Q: What does HSE06 give for a V<sub>S</sub> center in Mg<sub>3</sub>SeS<sub>2</sub> (space group Immm) (remark: further charges may be stable)?
A: The (+/2+) level relative to the valence band maximum is 1.90 eV, the (+/2+) level's depth below the conduction band minimum is 1.33 eV, the (0/+) level relative to the valence band maximum is 2.25 eV and the (0/+) level's depth below the conduction band minimum is 0.97 eV.

Task: estimate the r²SCAN result for Mo on Sn's site in amorphous SnO2 (mean over sites) (remark: the same calculation in HSE06 failed its lab check; a learned potential made the glass).
Answer: (+/2+) level relative to the valence band maximum 1.53 eV and (0/+) level relative to the valence band maximum 2.08 eV

Q: What does HSE06 give for a C<sub>Ti</sub> center in a-TiO<sub>2</sub> (site-averaged) (remark: this method failed its lab check; a learned potential made the glass; the carrier often lies away from the defect)?
A: The (0/+) level relative to the valence band maximum is 1.14 eV, the (0/+) level's depth below the conduction band minimum is 3.10 eV, the (-/0) level relative to the valence band maximum is 3.45 eV, the (-/0) level's depth below the conduction band minimum is 0.79 eV, the (2-/-) level relative to the valence band maximum is 3.69 eV and the (2-/-) level's depth below the conduction band minimum is 0.55 eV.

Q: What does r2SCAN with HSE06 band edges give for an O<sub>i</sub> center in SrTeO<sub>4</sub> (strontium tellurate) (space group Pbcn) (remark: further charges may be stable)?
A: The (0/+) level relative to the valence band maximum is 1.84 eV, the (0/+) level's depth below the conduction band minimum is 2.48 eV, the (-/0) level relative to the valence band maximum is 2.85 eV, the (-/0) level's depth below the conduction band minimum is 1.48 eV, the (2-/-) level relative to the valence band maximum is 3.19 eV and the (2-/-) level's depth below the conduction band minimum is 1.13 eV.